Task: estimate the r²SCAN+rVV10 with HSE06 band edges result for KDyS2 (0001)/SrMg2N2 (0001) (remark: 4f levels left out).
Answer: valence offset (film less substrate) 0.45 eV and conduction offset (film less substrate) 0.66 eV

Q: What does r²SCAN+rVV10 with HSE06 band edges give for Si3Ge (112) [diamond structure (110)]/CuInS2 (110) (remark: not checked against measurements)?
A: The valence offset (film less substrate) is 0.71 eV and the conduction offset (film less substrate) is 0.35 eV.